Formula & Symmetry & Functional & Remark & Cell volume [Å³] & Number of formula units Z \\
\hline
FeCo3Si2 & C2/m & MACE-MPA-0 (machine-learned potential) & doubtful & 130.5 & 2 \\